Computed values

crystal, symmetry, case, functional, remark, result
VCr2Ga, Ama2, "(010) surface, ending in 2 Ga over VCr and, on the other side, ending in VCr over 2 Cr", DFT (r2SCAN), -, avg. surface energy γs 2.21 J m-2; average isotropic surface stress (positive = tensile) 1.1 N/m
monoclinic Ag₂Ga₂SeS₃, C2, -, "derived from AMSET without the carriers' screening of phonons (r2SCAN's bands fitted to HSE06's, with spin-orbit coupling), and from the phonons' Boltzmann equation (r2SCAN)", -, "figure of merit zT at 600 K and optimal electron doping, with κl scaled from its 300 K value 0.488"
monoclinic Nb₃B₄, C2/m, "substitutional Al on the B site (AlB) (3-fold site), 1 in 20", BEEF-vdW, doubtful: it includes the strain energy of another functional's geometry, substitutional energy 3.33 eV
tetragonal CaFeSn₂O₆, P4₂/nmc, -, r2SCAN+U, -, occupation n_3d per Fe atom 6.1; DOS-weighted average of E − E_VBM over occupied Fe 3d states -3.48 eV; occupation n_5s per Sn atom 0.6; DOS-weighted average of E − E_VBM over occupied Sn 5s states -8.00 eV; occupation n_5p per Sn atom 0.9; DOS-weighted average of E − E_VBM over occupied Sn 5p states -5.38 eV